DFT results

RhTiAs (space group F-43m) by optB88-vdW => unit cell volume (12 atoms) 207.7 Å³
Cr2SrAs2 (space group I4/mmm) by PET-OMat-S (machine-learned potential) (remark: doubtful: it relaxed to a cell whose proportions differ from the given one's by over 8%) => unit cell volume 204.2 Å³, number of formula units Z 2, volume per atom 20.42 Å³
Zn2CdMgTe4 (space group I-4) by DFT-LDA => volume of the conventional unit cell 482.8 Å³, number of atoms in the cell 16
CoCsO2 (space group P4/nmm) by rev-vdW-DF2+U (remark: not the ground state; doubtful: it relaxed to a cell whose proportions differ from the given one's by over 8%) => volume of the unit cell 137.2 Å³, number of formula units Z 2
AlZnPt (space group F-43m) by DFT (PBEsol) => unit cell volume (12 atoms) 203.5 Å³, volume per atom 16.96 Å³
CeNiPdP2 (space group P4/nmm) by r2SCAN meta-GGA => unit cell volume (10 atoms) 160.9 Å³
Ba2AsP5 (space group P1) by r2SCAN+rVV10 => volume of the unit cell 200.9 Å³, number of formula units Z 1, volume per atom 25.11 Å³
NaCl-type LiBr by DFT (PBEsol) => cell volume (8 atoms) 158.4 Å³
ScGdTeO6 (space group P321) by r2SCAN meta-GGA => unit cell volume 350.5 Å³, number of formula units Z 3
Ir2ZrBa3O9 (space group P63/mmc) by r2SCAN meta-GGA => unit-cell volume (Z = 2) 418.2 Å³, volume per atom 13.94 Å³
θ-Ni2Si (space group P63/mmc) by DFT (PBE) => unit cell volume (6 atoms) 66.15 Å³, volume per atom 11.03 Å³
RhAs3 (space group Im-3) by rVV10 => unit cell volume 651.2 Å³, number of atoms in the cell 32, volume per atom 20.35 Å³
Sc5As4Se (space group Immm) by r2SCAN+rVV10 => cell volume (Z = 2) 405.6 Å³, volume per atom 20.28 Å³
TaTi2C (space group C2/m) by r2SCAN meta-GGA => cell volume V (Z = 40) 2318 Å³
BeSiP2 (space group I-42d) by DFT (PBEsol) => unit cell volume 265.2 Å³, number of formula units Z 4
YTa2Ge2 (space group I4/mmm) by DFT (PBEsol) (remark: doubtful: it relaxed to a cell whose proportions differ from the given one's by over 8%) => conventional cell volume 190.2 Å³, number of formula units Z 2
MoScPr2O6 (space group P21/c) by r2SCAN meta-GGA => unit cell volume 263.2 Å³, number of atoms in the cell 20
ordered Sc0.25In0.75N (space group P-43m) by DFT (PBE) => unit cell volume (8 atoms) 125.7 Å³, volume per atom 15.72 Å³
Ni2CoWSi5 (space group Imm2) by GFN1-xTB (tight binding) (remark: doubtful: it relaxed to a cell whose proportions differ from the given one's by over 8%) => cell volume V (18 atoms) 274.8 Å³
Ga3N2Sb (space group R3) by PET-OMat-S (machine-learned potential) => unit cell volume (hexagonal axes, 36 atoms) 656.4 Å³, volume per atom 18.23 Å³
BaPbIn2N2 (space group Imma) by WC => conventional cell volume 524.0 Å³, number of formula units Z 4, volume per atom 21.84 Å³
InSb-I by r2SCAN+D3(BJ) => unit-cell volume 277.3 Å³, number of formula units Z 4
Bi2LaAs (space group C2/m) by DFT (PBEsol) => unit cell volume (8 atoms) 217.4 Å³
SnIn2Pt3Y3 (space group Amm2) by r2SCAN meta-GGA => conventional cell volume 389.5 Å³, number of formula units Z 2, volume per atom 21.64 Å³
PtY2Te (space group R-3m) by DFT (PBEsol) => volume of the unit cell (hexagonal axes) 313.0 Å³, number of atoms in the cell 12
Al7Au3Nd (space group R-3c) by r2SCAN meta-GGA => unit cell volume (hexagonal axes) 1201 Å³, number of atoms in the cell 66, volume per atom 18.20 Å³
Al2Cd2Y (space group I4/mmm) by DFT-LDA => unit cell volume (10 atoms) 206.0 Å³, volume per atom 20.60 Å³
MgCuK2Br5 (space group Cmc21) by r2SCAN+rVV10 => unit cell volume 1002 Å³, number of formula units Z 4
Ni2Mo (space group I4/mmm) by DFT (PBE) => unit cell volume (6 atoms) 74.83 Å³
Cu2NiSc3 (space group Cmmm) by DFT (PBEsol) => unit cell volume (12 atoms) 193.0 Å³
BaTi30Mo6N39 (space group Cm) by r2SCAN meta-GGA => conventional cell volume (152 atoms) 1555 Å³
V2TaHfSi4 (space group Pmmm) by DFT (PBEsol) => unit cell volume 116.0 Å³, number of formula units Z 1, volume per atom 14.49 Å³